1. VMnS₄ [C2/m, #12]: r2SCAN+rVV10 field gradient Vzz (Mn) 1.70 ×10²¹ V/m², field gradient's asymmetry (Mn) 0.21, quadrupole coupling size (Mn) 13.6 MHz, highest NQR line (Mn) 4.03 MHz, field gradient Vzz (V) 4.06 ×10²¹ V/m², field gradient's asymmetry (V) 0.19
2. P21/c LaTaO4(100) on R3c BiFeO3(11-20): r2SCAN+rVV10 work of separation 1.47 J/m², shortest distance across 2.24 Å, interface dipole -0.523 eV
3. LaMgBi2 [P4/nmm]: r2SCAN+rVV10 mean interband ε2 from 800 to 2500 nm 20
4. Zn₄Pt₁₅Sb [P4/mmm, #123]: DFT (r2SCAN) states at the Fermi level 0.77 per eV per atom